Sc4Te3 (space group R-3m) was studied in r2SCAN+rVV10 (remark: without LO-TO splitting), where its highest Γ-point phonon frequency equals 229 cm^-1.